Calculated properties

## Cu2MnO5 [P-1]
r2SCAN+U results
energy above the convex hull: 171 meV/atom
mass per unit volume: 4.41 g cm⁻³

## NbHgTlBr6 [P-31c, trigonal]
r2SCAN+rVV10 results
energy above the convex hull: 113 meV/atom
energy of cohesion: 2.89 eV per atom
mass per unit volume: 5.16 g cm⁻³
DFT+SOC formation energy: -0.780 eV per atom

## Ta2Ti2Cu3O12 [C2/m, monoclinic]
r2SCAN+U results
energy above the convex hull: 16 meV/atom
mass per unit volume: 6.76 g cm⁻³
DFT+SOC formation energy: -2.463 eV per atom

## MoCs3Br7 [Cm, monoclinic]
r2SCAN+U+rVV10 results
energy above the convex hull: 95 meV/atom
mass per unit volume: 4.10 g cm⁻³

## MoMnSr2N4 [Pmmn, orthorhombic]
r2SCAN results
energy above the convex hull: 20 meV/atom
energy of cohesion: 4.89 eV per atom
mass per unit volume: 4.99 g cm⁻³

## Ca2Sr2SbAsO [I4mm, tetragonal]
r2SCAN+rVV10 results
energy above the convex hull: 8 meV/atom
energy of cohesion: 4.39 eV per atom
mass per unit volume: 4.29 g cm⁻³
DFT+SOC formation energy: -1.960 eV per atom

## In3AsO7 [C222_1, orthorhombic]
r2SCAN results
energy above the convex hull: 25 meV/atom
energy of cohesion: 4.41 eV per atom
mass per unit volume: 7.06 g cm⁻³

## PaLi2S3 [C2/m, monoclinic]
r2SCAN results
energy above the convex hull: 0.0 meV/atom
energy of cohesion: 4.79 eV per atom
mass per unit volume: 4.57 g cm⁻³
DFT+SOC formation energy: -1.725 eV per atom

## C8H7ClO [P2_12_12_1, orthorhombic]
r2SCAN+rVV10 results
energy above the convex hull: 198 meV/atom
energy of cohesion: 5.00 eV per atom
mass per unit volume: 1.49 g cm⁻³

## Ga4SbAs3 [P-43m, cubic]
r2SCAN+rVV10 results
energy above the convex hull: 29 meV/atom
energy of cohesion: 3.37 eV per atom
mass per unit volume: 5.42 g cm⁻³
DFT+SOC formation energy: -0.353 eV per atom

## Y6PbO12 [P-1, triclinic]
r2SCAN results
energy above the convex hull: 60 meV/atom
energy of cohesion: 6.40 eV per atom
mass per unit volume: 5.83 g cm⁻³
DFT+SOC formation energy: -3.148 eV per atom

## C12H10CoN4O6V2 [P-1, triclinic]
r2SCAN+rVV10 results
energy above the convex hull: 183 meV/atom
energy of cohesion: 5.34 eV per atom
mass per unit volume: 2.17 g cm⁻³

## TiFeAsO6 [P-31c, trigonal]
r2SCAN+U results
energy above the convex hull: 70 meV/atom
mass per unit volume: 5.05 g cm⁻³

## TiZr3Ba4O12 [I4mm, tetragonal]
r2SCAN results
energy above the convex hull: 10 meV/atom
energy of cohesion: 6.74 eV per atom
mass per unit volume: 6.15 g cm⁻³

## Na2Cm(CO3)(PO4) [P2_1/m, monoclinic]
r2SCAN results
energy above the convex hull: 47 meV/atom
energy of cohesion: 5.54 eV per atom
mass per unit volume: 4.41 g cm⁻³
total magnetic moment: 0.00 μB per formula unit
DFT+SOC formation energy: -2.463 eV per atom

## RuCaKCl6 [P-31c, trigonal]
r2SCAN+rVV10 results
energy above the convex hull: 50 meV/atom
energy of cohesion: 3.75 eV per atom
mass per unit volume: 2.60 g cm⁻³